Computed values

We ran r2SCAN+rVV10 on C22H10Cl6 in P-1, no. 2 and found that its energy above the convex hull is 197 meV/atom, its cohesive energy per atom is 5.32 eV atom⁻¹ and its crystal density is 1.76 g cm⁻³.
When a Sn_As center in MgAs2 in I4122, no. 98 is calculated with HSE06, the (+1/+3) thermodynamic transition level above the valence band edge is 0.26 eV, the (+1/+3) thermodynamic transition level below the conduction band edge is 1.22 eV, the (0/+1) thermodynamic transition level above the valence band edge is 0.52 eV, the (0/+1) thermodynamic transition level below the conduction band edge is 0.97 eV, the (−1/0) thermodynamic transition level above the valence band edge is 0.75 eV and the (−1/0) thermodynamic transition level below the conduction band edge is 0.74 eV.
When TlDyP2Se6 in P21, no. 4 is calculated with r2SCAN+rVV10, the electron effective mass in a direction tilted 18 degrees from the a axis is 0.99 m₀, the conduction-band effective mass along b is 1.5 m₀ and the electron m* at 18° relative to the a–b plane normal is 2.3 m₀.
We ran r²SCAN on Ca4Co2NiC5 in C2/m and found that its enthalpy of formation is -0.15 eV atom⁻¹.
When an O_i center in AlTaO4 in C2/m, no. 12 is calculated with r2SCAN with HSE06 band edges (remark: further charges may be stable), the no. of unpaired electrons for defect charge +2 is 0.00, the no. of unpaired electrons for defect charge +1 is 1, the no. of unpaired electrons for defect charge 0 is 0.00 and the no. of unpaired electrons for defect charge -2 is 0.00.
When a Fe_Ge center in orthorhombic Ag8GeS6 is calculated with r2SCAN with HSE06 band edges (remark: further charges may be stable), the (−1/0) thermodynamic transition level above the valence band edge is 0.69 eV and the (−1/0) thermodynamic transition level below the conduction band edge is 0.84 eV.
We ran vdW-DF-cx on zinc blende CuCl and found that its computed band gap is 0.61 eV. In experiments on it, the band gap is 3.4 eV (sphalerite, 4.2 K, direct).
We ran r²SCAN on Hf7Ta9N24 in R-3 and found that its crystal density is 11.06 g cm⁻³, its cohesive energy per atom is 7.31 eV atom⁻¹ and its electronic density of states at the Fermi level N(EF) is 0.129 per eV per atom.
We ran r²SCAN on amorphous Zr76W24 (remark: a learned potential made the glass) and found that its mass per unit volume is 8.782 g cm⁻³, its average coordination number is 12.413, its average bond distance is 3.125 Å and its formation energy per atom is 0.186 eV atom⁻¹.
When a nearest-neighbor C_O–S_O pair in β-Ga2O3 in C2/m, no. 12 is calculated with r²SCAN (remark: C_O–S_O(+4) may not be converged; the host may rearrange around C_O–S_O(+4)), the metastable (+4/+5) thermodynamic transition level above the valence band edge is 0.04 eV and the metastable (+3/+4) thermodynamic transition level above the valence band edge is 0.58 eV.
When LiIn5Se8 in P4332, no. 212 is calculated with r2SCAN+rVV10, the volume is 25.6 Å3/atom.
When Rb4NaCu3F12 in I4/mmm, no. 139 is calculated with r2SCAN shifted to the HSE06 gap, the ordinary refractive index at 589 nm is 0.82 and the refractive index along the c axis at 589 nm is 1.80.
When Fe3AlC in R-3m, no. 166 is calculated with r²SCAN, the dω/dP of the highest-frequency phonon is 4.3 cm-1/GPa, the Grüneisen constant of the highest-frequency vibration is 0.98, the minimum mode Grüneisen parameter for frequencies at or above 50 cm-1 is 0.63 and the bulk modulus of elasticity is 159 GPa.
When BaLaMnN4 in P21/m, no. 11 is calculated with r2SCAN+SOC, the VB spin splitting is 0.00 meV, the k-linear spin-splitting coefficient of the valence band is 0.00 eV Å, the conduction band spin-splitting energy is 0.00 meV and the k-linear conduction-band spin-splitting coefficient is 0.00 eV Å.
When ZrMnPt2 in I-4m2, no. 119 (ferromagnetic alignment) is calculated with LDA, the electronic density of states near the Fermi level (within about 0.4 eV) is 0.553 states/eV per atom, the spin polarisation of the electronic states near the Fermi level is -40.87 % and the maximum local spin moment is 3.193 μB.
When Ta4Fe3 in P6/mmm, no. 191 is calculated with r²SCAN, the computed band gap is 0.00 eV.